compound & symmetry & case & method & remark & result \\
\hline
Ta$_5$Pb$_2$C$_3$ & #166 & same cell size and shape as Ta$_5$Al$_2$C$_3$ & r²SCAN & - & average nearest-neighbor distance ⟨d$_{NN}$⟩ 2.301 angstrom; average Pb-site bond length (12 nearest neighbors) 3.008 angstrom \\
Co$_4$Ni$_8$Cu & #12 & (100) facet, 3.9 Å slab & r²SCAN & - & average nearest-neighbor distance ⟨d$_{NN}$⟩ 2.325 angstrom; film thickness measured between the outermost atomic centers 3.186 angstrom; separation of the closest pair of atoms 2.247 angstrom \\
Au$_2$CdGeTe$_4$ & #121 & same cell size and shape as Au$_2$CdSiTe$_4$ & r²SCAN & - & average nearest-neighbor distance ⟨d$_{NN}$⟩ 2.676 angstrom; average Ge-site bond length (4 nearest neighbors) 2.631 angstrom \\
Au$_3$Cu$_2$ & #164 & ε = +3.6% along [11$\bar{2}$0], all other strain components zero & r²SCAN & - & average nearest-neighbor distance ⟨d$_{NN}$⟩ 2.606 angstrom; d$_{min}$(Au–first shell) 2.602 angstrom; maximum distance from Au to its first-shell neighbors 3.125 angstrom \\
Ag3Te & I4/mmm & (100) surface, 10.7 Å film & r²SCAN & - & average nearest-neighbor distance ⟨d$_{NN}$⟩ 2.803 angstrom; film thickness measured between the outermost atomic centers 9.458 angstrom; separation of the closest pair of atoms 2.700 angstrom \\
KMgBiI6 & P312 & +1.5% biaxial strain in the (0001) plane, other dimensions held & HSE06 & - & average nearest-neighbor distance ⟨d$_{NN}$⟩ 3.043 angstrom; d$_{min}$(Mg–first shell) 2.947 angstrom; maximum distance from Mg to its first-shell neighbors 2.947 angstrom \\
PtCuPTe$_2$ & #36 & ε$_{biax}$ = +2% in the (100) plane, all other strains zero & r²SCAN & - & average nearest-neighbor distance ⟨d$_{NN}$⟩ 2.515 angstrom; d$_{min}$(Te–first shell) 2.526 angstrom; maximum distance from Te to its first-shell neighbors 2.758 angstrom \\
LaAg4Al2 & I4/mmm & (100) surface, 10.4 Å film & r²SCAN & - & average nearest-neighbor distance ⟨d$_{NN}$⟩ 2.780 angstrom; film thickness measured between the outermost atomic centers 9.649 angstrom; separation of the closest pair of atoms 2.678 angstrom \\
FePdNi$_3$ & #2 & (001) facet, 10.7 Å slab & r²SCAN & - & average nearest-neighbor distance ⟨d$_{NN}$⟩ 2.446 angstrom; film thickness measured between the outermost atomic centers 9.644 angstrom; separation of the closest pair of atoms 2.400 angstrom \\
Cr (chromium) & #223 & (111) facet, 4.2 Å slab & r²SCAN & doubtful & average nearest-neighbor distance ⟨d$_{NN}$⟩ 2.490 angstrom; film thickness measured between the outermost atomic centers 3.992 angstrom; separation of the closest pair of atoms 2.487 angstrom \\
Ga$_3$P$_2$As & #44 & same cell size and shape as Al$_3$P$_2$As & PBEsol & - & average nearest-neighbor distance ⟨d$_{NN}$⟩ 2.379 angstrom; average Ga-site bond length (4 nearest neighbors) 2.398 angstrom \\
Sb$_8$SeS$_5$ & #12 & same cell size and shape as Bi$_8$SeS$_5$ & r2SCAN+D3(BJ) & - & average nearest-neighbor distance ⟨d$_{NN}$⟩ 2.815 angstrom; average Sb-site bond length (6 nearest neighbors) 3.080 angstrom \\
Ga$_4$B$_3$As$_7$ & #160 & ε$_{biax}$ = +2% in the (0001) plane, all other strains zero & HSE06 & - & average nearest-neighbor distance ⟨d$_{NN}$⟩ 2.233 angstrom; d$_{min}$(As–first shell) 2.074 angstrom; maximum distance from As to its first-shell neighbors 2.464 angstrom \\
TiNiZnIn & #216 & (110) facet, 4.4 Å slab & r²SCAN & - & average nearest-neighbor distance ⟨d$_{NN}$⟩ 2.548 angstrom; film thickness measured between the outermost atomic centers 3.125 angstrom; separation of the closest pair of atoms 2.422 angstrom \\
V$_5$Ir$_4$Pt & #123 & (101) facet, 10.7 Å slab & r²SCAN & - & average nearest-neighbor distance ⟨d$_{NN}$⟩ 2.498 angstrom; film thickness measured between the outermost atomic centers 10.01 angstrom; separation of the closest pair of atoms 2.336 angstrom \\
Pb$_2$SiGe$_2$ & #160 & same cell size and shape as Sn$_2$SiGe$_2$ & r²SCAN & - & average nearest-neighbor distance ⟨d$_{NN}$⟩ 2.527 angstrom; average Pb-site bond length (4 nearest neighbors) 2.733 angstrom \\
La$_2$AgGa$_2$ & #127 & (100) facet, 7.1 Å slab & r²SCAN & - & average nearest-neighbor distance ⟨d$_{NN}$⟩ 2.877 angstrom; film thickness measured between the outermost atomic centers 5.856 angstrom; separation of the closest pair of atoms 2.725 angstrom \\
Au$_2$Al & - & (001) film, thickness ≈ 11 Å, Ag substituted for the outermost Au & PBEsol & - & average nearest-neighbor distance ⟨d$_{NN}$⟩ 2.664 angstrom; thickness excluding van der Waals radii 9.003 angstrom; nearest-neighbour separation between a substitutional atom and the host film 2.696 angstrom \\
HfTi$_2$SSe$_5$ & #156 & same cell size and shape as HfSn$_2$SSe$_5$ & r2SCAN+D3(BJ) & - & average nearest-neighbor distance ⟨d$_{NN}$⟩ 2.607 angstrom; average Ti-site bond length (6 nearest neighbors) 2.607 angstrom \\
21H-SiC & P3m1 & +2% biaxial strain in the (0001) plane, other dimensions held & HSE06 & - & average nearest-neighbor distance ⟨d$_{NN}$⟩ 1.895 angstrom; d$_{min}$(C–first shell) 1.893 angstrom; maximum distance from C to its first-shell neighbors 1.914 angstrom \\
SrAg$_2$Si$_2$ & #139 & same cell size and shape as SrAg$_2$Zn$_2$ & r²SCAN & - & average nearest-neighbor distance ⟨d$_{NN}$⟩ 2.698 angstrom; average Si-site bond length (5 nearest neighbors) 2.615 angstrom \\
Sr4AuGa & P4/mmm & (101) surface, 11.1 Å film & PBEsol & - & average nearest-neighbor distance ⟨d$_{NN}$⟩ 3.126 angstrom; film thickness measured between the outermost atomic centers 10.17 angstrom; separation of the closest pair of atoms 3.043 angstrom \\
Nb$_3$W$_2$Mo & #99 & (110) facet, 9.0 Å slab & r²SCAN & - & average nearest-neighbor distance ⟨d$_{NN}$⟩ 2.691 angstrom; film thickness measured between the outermost atomic centers 6.855 angstrom; separation of the closest pair of atoms 2.622 angstrom \\
IrCo$_8$ & #139 & (001) facet, 7.0 Å slab & PBEsol & - & average nearest-neighbor distance ⟨d$_{NN}$⟩ 2.381 angstrom; film thickness measured between the outermost atomic centers 5.336 angstrom; separation of the closest pair of atoms 2.355 angstrom \\
IrCu$_2$Zn & #139 & same cell size and shape as IrRh$_2$Zn & r²SCAN & - & average nearest-neighbor distance ⟨d$_{NN}$⟩ 2.681 angstrom; average Cu-site bond length (12 nearest neighbors) 2.686 angstrom \\
MnAl$_6$Ge$_2$ & #189 & same cell size and shape as MnAl$_6$Sn$_2$ & PBEsol & - & average nearest-neighbor distance ⟨d$_{NN}$⟩ 2.598 angstrom; average Ge-site bond length (9 nearest neighbors) 2.899 angstrom \\
YAg$_2$Ga$_2$ & #139 & same cell size and shape as YAg$_2$Si$_2$ & r²SCAN & - & average nearest-neighbor distance ⟨d$_{NN}$⟩ 2.593 angstrom; average Ga-site bond length (5 nearest neighbors) 2.519 angstrom \\
SrO$_2$ (strontium peroxide) & #71 & same cell size and shape as CaO$_2$ & HSE06 & - & average nearest-neighbor distance ⟨d$_{NN}$⟩ 1.763 angstrom; average Sr-site bond length (8 nearest neighbors) 2.410 angstrom \\
KLi2As & R3m & on the lattice of KLi2P & PBEsol & - & average nearest-neighbor distance ⟨d$_{NN}$⟩ 2.634 angstrom; average As-site bond length (6 nearest neighbors) 2.524 angstrom \\
Fr3As & P63/mmc & (0001) surface, 11.3 Å film & r²SCAN & - & average nearest-neighbor distance ⟨d$_{NN}$⟩ 3.822 angstrom; film thickness measured between the outermost atomic centers 9.834 angstrom; separation of the closest pair of atoms 3.748 angstrom \\
AuCu$_2$Sn$_4$ & - & (0001) film, thickness ≈ 9 Å, indices referred to the ordered cell, Pb substituted for the outermost Sn & PBEsol & - & average nearest-neighbor distance ⟨d$_{NN}$⟩ 2.674 angstrom; thickness excluding van der Waals radii 7.498 angstrom; nearest-neighbour separation between a substitutional atom and the host film 2.770 angstrom \\
Au$_5$Cu$_2$ & #15 & (001) facet, 7.3 Å slab & r²SCAN & - & average nearest-neighbor distance ⟨d$_{NN}$⟩ 2.579 angstrom; film thickness measured between the outermost atomic centers 6.195 angstrom; separation of the closest pair of atoms 2.412 angstrom \\